At the r2SCAN+rVV10 level, Bi1 Li1 Np1 S4 (#74) shows a Bader volume averaged over Li sites of 4.2 Å³, a Bader volume averaged over Bi sites of 21.6 Å³, a Bader volume averaged over Np sites of 19.1 Å³ and a Bader volume averaged over S sites of 33.4 Å³.
At the r2SCAN+rVV10 level, Ba2BiSnS5 (Cmc21) shows a Bader volume averaged over Ba sites of 26.6 Å³, a Bader volume averaged over Bi sites of 23.5 Å³, a Bader volume averaged over Sn sites of 19.8 Å³ and a Bader volume averaged over S sites of 30.4 Å³.
At the r2SCAN level, Li$_3$Cu$_4$Ga$_2$ intermetallic (P$\bar{3}$m1, no. 164) shows a Bader volume averaged over Li sites of 3.2 Å³, a Bader volume averaged over Cu sites of 17.0 Å³ and a Bader volume averaged over Ga sites of 17.6 Å³.
According to r2SCAN+rVV10, Cs2AuCl5 (I4mm) has a Bader volume averaged over Cs sites of 36.9 Å³, a Bader volume averaged over Au sites of 20.4 Å³ and a Bader volume averaged over Cl sites of 30.1 Å³.
At the r2SCAN level, HfTa3N6 (P21/m) shows a Bader volume averaged over Hf sites of 10.3 Å³, a Bader volume averaged over Ta sites of 9.8 Å³ and a Bader volume averaged over N sites of 11.5 Å³.
According to r2SCAN, PdPt$_2$Cu intermetallic (P4/mmm, no. 123) has a Bader volume averaged over Pd sites of 13.9 Å³, a Bader volume averaged over Pt sites of 16.6 Å³ and a Bader volume averaged over Cu sites of 10.0 Å³.
According to r2SCAN, SrAlP (strontium aluminum phosphide) (Pnma, no. 62) has a Bader volume averaged over Sr sites of 19.4 Å³, a Bader volume averaged over Al sites of 18.1 Å³ and a Bader volume averaged over P sites of 36.4 Å³.
According to r2SCAN+rVV10, As1 La6 Sb3 Se2 (C2/m, no. 12) has a Bader volume averaged over La sites of 24.0 Å³, a Bader volume averaged over Sb sites of 42.9 Å³, a Bader volume averaged over As sites of 36.7 Å³ and a Bader volume averaged over Se sites of 35.1 Å³.